Computed values

| compound | space group | system | theory | remark | result |
|---|---|---|---|---|---|
| Au₆Ga₂Zn | #12 | - | r2SCAN | - | N(EF) including spin-orbit coupling 0.28 per eV per atom |
| beta1-F₆K₂Th | - | - | r2SCAN | - | E(VB) − E(VB−1) 0.00 eV |
| Fe3ZnAl4 | P4/mmm | - | r2SCAN | - | Zn atomic magnetic moment μ(Zn) 0.04 μ_B |
| AlGeO₃ | #162 | at 600 K | r2SCAN | - | frequency at 50% cumulative lattice thermal conductivity for 100 nm grains 121 cm^-1; frequency at 90% cumulative lattice thermal conductivity for 100 nm grains 331 cm^-1 |
| C₂₇H₂₈AsI₂PPd | #1 | - | r²SCAN+rVV10 shifted to the HSE06 gap | - | n(0) 1.91; high-frequency relative permittivity 3.64; 589 nm refractive index 2.00; Δn(λ → ∞) 0.124; double refraction for 589 nm light 0.179; νd 9.7 |
| amorphous aluminum boron silicon oxide (Al₀.₇₃B₀.₂₂Si₀.₀₅O₁.₅₂₅) | - | - | r²SCAN with HSE06's shift | a learned potential made the glass | calculated E_Tauc 6.03 eV; n (λ = 633 nm) 1.645 |
| AgCs₂S₄V | #70 | on the r2SCAN+rVV10 structure | HSE06 | - | calculated smallest direct band-gap energy Eg,dir 2.60 eV |
| Cl₂Cs₂H₆O₆Te | #14 | - | r2SCAN | - | Te 5p orbital occupancy per atom 1.4; occupied Te 5p band centre relative to the VBM -6.11 eV; Cl 3p orbital occupancy per atom 5.7; occupied Cl 3p band centre relative to the VBM -0.24 eV; O 2p orbital occupancy per atom 5.0; occupied O 2p band centre relative to the VBM -2.89 eV |
| Cr₆Zr₇ | #166 | - | MACE-MPA-0 (machine-learned potential) | - | compression modulus 108 GPa |
| pyrochlore Hf₂La₂O₇(110) | #227 | terminated by a half-occupied layer of LaHf, with 2 O beneath, from the bulk band edges | HSE06 | - | surface IP 4.99 eV |
| MgO₈S₂Sr | #148 | +3% biaxial strain in the (0001) plane | HSE06 | - | minimum optical phonon frequency ω_min at the Γ point (imaginary modes negative) 59.35 cm^-1 |
| Co₆Hf₅Zn | #71 | - | r2SCAN | - | N(EF) including spin-orbit coupling 0.31 per eV per atom; atomization energy per atom with SOC 5.30 eV atom⁻¹ |